Computed values

Br4 Cu2 K1 Li1 [I222], Na(Li) center, 1/4 substitution by HSE (remark: doubtful: it includes the strain energy of another functional's geometry) -> energy of substitution 0.2 eV
Co8 N1 [Fm-3m], P(N) center, 1/4 substitution by r2SCAN+rVV10 (remark: doubtful: it includes the strain energy of another functional's geometry) -> energy of substitution 1.5 eV